DFT results

- orthorhombic yttrium indium sulfide Y3InS6 in Cmc2_1, orthorhombic: r2SCAN electron density of states mass 2.6 m_e, effective density of conduction states at 300 K 1e+20 per cm³, distance to the next conduction band 0.00 eV, hole mass 0.76 m_e, hole density of states mass 1.5 m_e, effective density of valence states at 300 K 4.5e+19 per cm³
- CsGeClF2 in P21/m: r²SCAN+rVV10 field gradient Vzz (F) 10.5 ×10²¹ V/m², field gradient's asymmetry (F) 0.05
- rhombohedral Ag2AsBPd6 in R-3, rhombohedral: r2SCAN electrons per atom (filled shells, Pd 4d) 9.3, band centre from the Fermi level (filled shells, Pd 4d) -2.89 eV, electrons per atom (filled shells, Ag 4d) 9.8, band centre from the Fermi level (filled shells, Ag 4d) -4.38 eV, electrons per atom (filled shells, B 2p) 2.3, band centre from the Fermi level (filled shells, B 2p) -4.80 eV
- Nowotny–Juza AsCdLi: r2SCAN mean longitudinal polar phonon 29 meV
- orthorhombic tantalum nickel sulfide TaNiS5 in Cmcm, orthorhombic: r²SCAN+rVV10 elastic constant (C44) 4.9 GPa, elastic constant (C55) 30.8 GPa, elastic constant (C66) 7.9 GPa
- tetragonal zirconium molybdenum germanide Zr2MoGe2 in P4/mbm, tetragonal: r2SCAN (remark: metallic, and in good metals electrons carry most of the heat) bulk over shear modulus 1.79, longitudinal sound speed 5.99 km/s, transverse sound speed 3.39 km/s, mean sound speed 3.77 km/s, Debye temperature 429 K, minimum lattice thermal conductivity 1.0 W/(m K)
- rhombohedral cesium scandium vanadium fluoride Cs2ScV3F12 in R-3m, rhombohedral: r²SCAN+U plasma frequency 0.32 eV, rms Fermi velocity 1.02 ×10⁵ m/s, resistivity times mean free path 504 ×10⁻¹⁶ Ω m², lowest plasma frequency 0.01 eV, highest plasma frequency 0.39 eV, resistivity times mean free path along best axis 336 ×10⁻¹⁶ Ω m²
- Y2CSe in R3m: r²SCAN shifted to the HSE06 gap computed onset above band gap 0.12 eV, onset of direct absorption at 10 per μm 1.43 eV, direct absorption at 589 nm 22 per μm, efficiency of an ideal solar cell 0.5 μm thick by direct absorption 27.5 %
- orthorhombic KSrVO4 (potassium strontium orthovanadate) in P2_12_12_1, orthorhombic: r2SCAN rms displacement along one axis at 298 K (K) 0.117 Å, rms displacement along one axis at 298 K (Sr) 0.089 Å, rms displacement along one axis at 298 K (V) 0.078 Å, rms displacement along one axis at 298 K (O) 0.114 Å
- tetragonal FHoS in P4/nmm, tetragonal, electron carriers: r²SCAN + SOC Seebeck coefficient at 900 K (doping 1e+18 per cm³) -528 μV/K, Seebeck coefficient at 900 K (doping 1e+19 per cm³) -331 μV/K, Seebeck coefficient at 900 K (doping 1e+20 per cm³) -150 μV/K
- SnSTe (Te fraction 0.5) in Pnma, orthorhombic, random solid solution: r²SCAN+rVV10 mixing energy 29.1 meV/atom, interaction parameter 0.233 eV per shared site, density 5.72 g/cm³, volume above Vegard's law 2.1 %
- ZnTe (zinc telluride), V_Te defect: HSE06 (remark: v_Te can rearrange into a lower defect; shallow levels aren't counted) highest stable charge 2 e, lowest stable charge 0 e
- amorphous Si50N10H40 (density 1.798 g/cm³): r²SCAN+rVV10 (remark: a learned potential made the glass; the alloy has partly unmixed) pressure 0.5 GPa
- rhombohedral indium gallium fluoride InGaF6 in R-3, rhombohedral: r2SCAN strongest infrared line 543 cm-1, strongest infrared line's intensity 684 km/mol, total infrared intensity 2002 km/mol, highest polar longitudinal frequency 633 cm-1
- Cmce Bi2TeO6(010) on P-4m2 Ga2AsP(001) [zincblende (100)]: r²SCAN+rVV10 work of separation 1.92 J/m², shortest distance across 1.57 Å, interface dipole 2.02 eV
- interface between crystalline MoVN2 and a-Al2O3, with 7 interfacial O atoms per nm²: r2SCAN (remark: a learned potential made the glass) work function of the parted electrode 6.281 eV